## 2H epsilon-GaSe, at 300 K
r2SCAN+rVV10 results
median speed of heat-carrying phonons along the highest-κ direction: 1.8 km/s
median lifetime of the phonons responsible for heat conduction along the easiest heat-flow direction: 46 ps

## α-SrTa$_{2}$O$_{6}$, at 600 K
DFT-r2SCAN results
median group velocity v$_{g}$ of the heat carriers in the most thermally resistive direction: 2.1 km/s
κ-weighted median phonon lifetime for transport along the least conductive direction: 4.7 ps